Calculated properties

## rhombohedral WS2, negative charge carriers (e⁻)
r2SCAN + SOC results
remark: The undoped crystal's own electrons and holes change the coefficient by 10 μV/K or more up to 10¹⁸ per cm³ at 900 K, and the second set's often at heavier doping and lower temperature too. Those values hang on the gap, and on giving electrons and holes the same relaxation time. r2SCAN usually makes a gap too narrow. HSE06 gives these bands a gap of 1.45 eV
Seebeck coefficient (1e+18 cm⁻³ doping, 600 K): -642 uV/K
Seebeck coefficient (1e+19 cm⁻³ doping, 600 K): -445 uV/K
Seebeck coefficient (1e+20 cm⁻³ doping, 600 K): -260 uV/K
Seebeck coefficient (1e+21 cm⁻³ doping, 600 K): -127 uV/K

## Bi2Ba3O6 (space group No. 2), holes
HSE06 + SOC results
remark: The holes are so heavy that they may hop rather than move in bands, which the calculation assumes
Seebeck coefficient (1e+18 cm⁻³ doping, 600 K): 704 uV/K
Seebeck coefficient (1e+19 cm⁻³ doping, 600 K): 506 uV/K
Seebeck coefficient (1e+20 cm⁻³ doping, 600 K): 307 uV/K
Seebeck coefficient (1e+21 cm⁻³ doping, 600 K): 108 uV/K

## Rb2Pt(CN)4 (space group Imma), electrons
HSE06 + SOC results
Seebeck coefficient (1e+18 cm⁻³ doping, 600 K): -593 uV/K
Seebeck coefficient (1e+19 cm⁻³ doping, 600 K): -396 uV/K
Seebeck coefficient (1e+20 cm⁻³ doping, 600 K): -213 uV/K
Seebeck coefficient (1e+21 cm⁻³ doping, 600 K): -55 uV/K

## TaLiO3 (space group No. 62), negative charge carriers (e⁻)
HSE06 + SOC results
Seebeck coefficient (1e+18 cm⁻³ doping, 600 K): -592 uV/K
Seebeck coefficient (1e+19 cm⁻³ doping, 600 K): -394 uV/K
Seebeck coefficient (1e+20 cm⁻³ doping, 600 K): -205 uV/K
Seebeck coefficient (1e+21 cm⁻³ doping, 600 K): -66 uV/K

## ReK2H9 (space group No. 189), holes
r2SCAN + SOC results
remark: The holes are so heavy that they may hop rather than move in bands, which the calculation assumes
Seebeck coefficient (1e+18 cm⁻³ doping, 600 K): 776 uV/K
Seebeck coefficient (1e+19 cm⁻³ doping, 600 K): 577 uV/K
Seebeck coefficient (1e+20 cm⁻³ doping, 600 K): 379 uV/K
Seebeck coefficient (1e+21 cm⁻³ doping, 600 K): 181 uV/K

## K2SO4 (space group No. 62), negative charge carriers (e⁻)
HSE06 + SOC results
Seebeck coefficient (1e+18 cm⁻³ doping, 600 K): -497 uV/K
Seebeck coefficient (1e+19 cm⁻³ doping, 600 K): -301 uV/K
Seebeck coefficient (1e+20 cm⁻³ doping, 600 K): -126 uV/K

## SD-Li2PO2N, holes
HSE06 + SOC results
remark: The holes are so heavy that they may hop rather than move in bands, which the calculation assumes
Seebeck coefficient (1e+18 cm⁻³ doping, 600 K): 893 uV/K
Seebeck coefficient (1e+19 cm⁻³ doping, 600 K): 695 uV/K
Seebeck coefficient (1e+20 cm⁻³ doping, 600 K): 496 uV/K
Seebeck coefficient (1e+21 cm⁻³ doping, 600 K): 298 uV/K

## CuAgLa2O2S2 (space group No. 115), negative charge carriers (e⁻)
HSE06 + SOC results
Seebeck coefficient (1e+18 cm⁻³ doping, 600 K): -462 uV/K
Seebeck coefficient (1e+19 cm⁻³ doping, 600 K): -269 uV/K
Seebeck coefficient (1e+20 cm⁻³ doping, 600 K): -106 uV/K

## TeO2 (space group No. 43), holes
r2SCAN + SOC results
Seebeck coefficient (1e+18 cm⁻³ doping, 600 K): 796 uV/K
Seebeck coefficient (1e+19 cm⁻³ doping, 600 K): 598 uV/K
Seebeck coefficient (1e+20 cm⁻³ doping, 600 K): 400 uV/K
Seebeck coefficient (1e+21 cm⁻³ doping, 600 K): 205 uV/K

## scheelite-type BiLiF4, negative charge carriers (e⁻)
HSE06 + SOC results
Seebeck coefficient (1e+18 cm⁻³ doping, 600 K): -808 uV/K
Seebeck coefficient (1e+19 cm⁻³ doping, 600 K): -610 uV/K
Seebeck coefficient (1e+20 cm⁻³ doping, 600 K): -412 uV/K
Seebeck coefficient (1e+21 cm⁻³ doping, 600 K): -211 uV/K

## Pb6S5 (space group C2/m), holes
HSE06 + SOC results
Seebeck coefficient (1e+18 cm⁻³ doping, 600 K): -14 uV/K
Seebeck coefficient (1e+19 cm⁻³ doping, 600 K): -12 uV/K
Seebeck coefficient (1e+20 cm⁻³ doping, 600 K): 9 uV/K
Seebeck coefficient (1e+21 cm⁻³ doping, 600 K): 46 uV/K

## PbSnS3 (space group Pnma), electrons
r2SCAN + SOC results
remark: The undoped crystal's own electrons and holes change the coefficient by 10 μV/K or more up to 10¹⁸ per cm³ at 900 K, and the second set's often at heavier doping and lower temperature too. Those values hang on the gap, and on giving electrons and holes the same relaxation time. r2SCAN usually makes a gap too narrow. HSE06 gives these bands a gap of 1.56 eV
Seebeck coefficient (1e+18 cm⁻³ doping, 600 K): -667 uV/K
Seebeck coefficient (1e+19 cm⁻³ doping, 600 K): -469 uV/K
Seebeck coefficient (1e+20 cm⁻³ doping, 600 K): -274 uV/K
Seebeck coefficient (1e+21 cm⁻³ doping, 600 K): -96 uV/K

## plattnerite (PbO2), holes
r2SCAN + SOC results
remark: The undoped crystal's own electrons and holes change the coefficient by 10 μV/K or more up to 10²⁰ per cm³ at 300 K, up to 10²¹ at 600 K and up to 10²¹ at 900 K, and the second set's often at heavier doping and lower temperature too. Those values, of which some even have their sign reversed, hang on the overlap, and on giving electrons and holes the same relaxation time. r2SCAN can close a real gap. HSE06 gives these bands a gap of 0.07 eV
Seebeck coefficient (1e+18 cm⁻³ doping, 600 K): -21 uV/K
Seebeck coefficient (1e+19 cm⁻³ doping, 600 K): -20 uV/K
Seebeck coefficient (1e+20 cm⁻³ doping, 600 K): 3 uV/K
Seebeck coefficient (1e+21 cm⁻³ doping, 600 K): 122 uV/K

## WBa2S5 (space group No. 107), holes
HSE06 + SOC results
Seebeck coefficient (1e+18 cm⁻³ doping, 600 K): 591 uV/K
Seebeck coefficient (1e+19 cm⁻³ doping, 600 K): 394 uV/K
Seebeck coefficient (1e+20 cm⁻³ doping, 600 K): 210 uV/K
Seebeck coefficient (1e+21 cm⁻³ doping, 600 K): 91 uV/K

## AuLa2As2O (space group No. 12), negative charge carriers (e⁻)
HSE06 + SOC results
Seebeck coefficient (1e+18 cm⁻³ doping, 600 K): -104 uV/K
Seebeck coefficient (1e+19 cm⁻³ doping, 600 K): -305 uV/K
Seebeck coefficient (1e+20 cm⁻³ doping, 600 K): -189 uV/K
Seebeck coefficient (1e+21 cm⁻³ doping, 600 K): -62 uV/K

## Zn2MgO3 (space group No. 71), holes
r2SCAN + SOC results
Seebeck coefficient (1e+18 cm⁻³ doping, 600 K): 804 uV/K
Seebeck coefficient (1e+19 cm⁻³ doping, 600 K): 606 uV/K
Seebeck coefficient (1e+20 cm⁻³ doping, 600 K): 409 uV/K
Seebeck coefficient (1e+21 cm⁻³ doping, 600 K): 224 uV/K

## Sb2Se2S (space group No. 166), holes
r2SCAN + SOC results
remark: The undoped crystal's own electrons and holes change the coefficient by 10 μV/K or more up to 10¹⁸ per cm³ at 300 K, up to 10¹⁹ at 600 K and up to 10²⁰ at 900 K, and the second set's often at heavier doping and lower temperature too. Those values hang on the gap, and on giving electrons and holes the same relaxation time. r2SCAN usually makes a gap too narrow. HSE06 gives these bands a gap of 0.18 eV
Seebeck coefficient (1e+19 cm⁻³ doping, 600 K): 215 uV/K
Seebeck coefficient (1e+20 cm⁻³ doping, 600 K): 191 uV/K
Seebeck coefficient (1e+21 cm⁻³ doping, 600 K): 82 uV/K

## AcOBr (space group No. 129), holes
HSE06 + SOC results
Seebeck coefficient (1e+18 cm⁻³ doping, 600 K): 651 uV/K
Seebeck coefficient (1e+19 cm⁻³ doping, 600 K): 454 uV/K
Seebeck coefficient (1e+20 cm⁻³ doping, 600 K): 273 uV/K
Seebeck coefficient (1e+21 cm⁻³ doping, 600 K): 138 uV/K

## GaPt5P (space group No. 123), negative charge carriers (e⁻)
HSE06 + SOC results
Seebeck coefficient (1e+18 cm⁻³ doping, 600 K): 2 uV/K
Seebeck coefficient (1e+19 cm⁻³ doping, 600 K): 2 uV/K
Seebeck coefficient (1e+20 cm⁻³ doping, 600 K): 1 uV/K
Seebeck coefficient (1e+21 cm⁻³ doping, 600 K): -8 uV/K

## MoAl6Sr4O16 (space group No. 119), holes
r2SCAN + SOC results
Seebeck coefficient (1e+18 cm⁻³ doping, 600 K): 664 uV/K
Seebeck coefficient (1e+19 cm⁻³ doping, 600 K): 466 uV/K
Seebeck coefficient (1e+20 cm⁻³ doping, 600 K): 271 uV/K
Seebeck coefficient (1e+21 cm⁻³ doping, 600 K): 96 uV/K

## wolframite-type TaScO4 (space group No. 13), negative charge carriers (e⁻)
HSE06 + SOC results
Seebeck coefficient (1e+18 cm⁻³ doping, 600 K): -820 uV/K
Seebeck coefficient (1e+19 cm⁻³ doping, 600 K): -622 uV/K
Seebeck coefficient (1e+20 cm⁻³ doping, 600 K): -424 uV/K
Seebeck coefficient (1e+21 cm⁻³ doping, 600 K): -230 uV/K

## Cd2SrP2 (space group No. 164), holes
HSE06 + SOC results
Seebeck coefficient (1e+18 cm⁻³ doping, 600 K): 584 uV/K
Seebeck coefficient (1e+19 cm⁻³ doping, 600 K): 388 uV/K
Seebeck coefficient (1e+20 cm⁻³ doping, 600 K): 206 uV/K
Seebeck coefficient (1e+21 cm⁻³ doping, 600 K): 70 uV/K

## Cs2LiVO4 (space group Cmc21), holes
HSE06 + SOC results
remark: The holes are so heavy that they may hop rather than move in bands, which the calculation assumes
Seebeck coefficient (1e+18 cm⁻³ doping, 600 K): 822 uV/K
Seebeck coefficient (1e+19 cm⁻³ doping, 600 K): 623 uV/K
Seebeck coefficient (1e+20 cm⁻³ doping, 600 K): 425 uV/K
Seebeck coefficient (1e+21 cm⁻³ doping, 600 K): 226 uV/K

## Na2CuP (space group Cmcm), electrons
HSE06 + SOC results
Seebeck coefficient (1e+18 cm⁻³ doping, 600 K): -506 uV/K
Seebeck coefficient (1e+19 cm⁻³ doping, 600 K): -313 uV/K
Seebeck coefficient (1e+20 cm⁻³ doping, 600 K): -157 uV/K
Seebeck coefficient (1e+21 cm⁻³ doping, 600 K): -61 uV/K